When ScTaIr2Sb2 (Pmn21) is calculated with r2SCAN meta-GGA, the shear modulus is 74.7 GPa, the Young's modulus is 194 GPa, the Poisson ratio is 0.30, the density is 11.6 g/cm³, the hydrostatic bulk modulus is 162 GPa and the universal anisotropy index is 0.04.